| Crystal | Symmetry | Method | Result |
|---|---|---|---|
| CoNi2Al4 | R-3m | MACE-MPA-0 (machine-learned potential) | conventional cell volume (hexagonal axes, Z = 3) 276.4 Å³ |
| HgS | P42/mnm | AM05 | conventional cell volume (8 atoms) 218.0 Å³; volume per atom 27.26 Å³ |
| Zr3Pd4Sb2As2 | I-42m | DFT-PBEsol | conventional cell volume 464.7 Å³; number of formula units Z 2 |
| BaSc4Ga5 | P4/mmm | PET-OMAD-S (machine-learned potential) | conventional cell volume (Z = 1) 202.7 Å³ |
| BaLa2Se4 | Fd-3m | DFT-r2SCAN | conventional cell volume 2123 Å³; number of atoms in the cell 56; volume per atom 37.90 Å³ |
| MgLa2Li3Al4 | P-4m2 | DFT-HSE06 | conventional cell volume 223.3 Å³; number of formula units Z 1 |
| LiPdAl2 | Fm-3m | optB88-vdW | conventional cell volume 227.3 Å³; number of formula units Z 4 |
| LaRuAsO | P4/nmm | DFT (LDA) | conventional cell volume (Z = 2) 138.1 Å³ |
| Au3TaSSe3 | R3m | DFT-PBEsol | conventional cell volume (hexagonal axes, 24 atoms) 638.4 Å³ |
| SrPb2Bi2 | R-3m | r2SCAN+rVV10 | conventional cell volume (hexagonal axes, 15 atoms) 539.0 Å³ |
| RhCo | P-6m2 | rev-vdW-DF2 | conventional cell volume (Z = 1) 25.04 Å³ |
| Cd2BeS2Te | I-4m2 | DFT-HSE06 | conventional cell volume (Z = 2) 287.9 Å³ |
| Y8CoAg2 | C2/m | PET-OMat-S (machine-learned potential) | conventional cell volume (Z = 2) 590.6 Å³; volume per atom 26.85 Å³ |
| IrTe6I3 | R-3c | r2SCAN+rVV10 | conventional cell volume (hexagonal axes) 2078 Å³; number of atoms in the cell 60 |
| Cu3HfO4 | C2/m | DFT-r2SCAN | conventional cell volume (16 atoms) 208.3 Å³ |
| Li2SrTaNbO7 | I4mm | MACE-MPA-0 (machine-learned potential) | conventional cell volume 298.0 Å³; number of atoms in the cell 24 |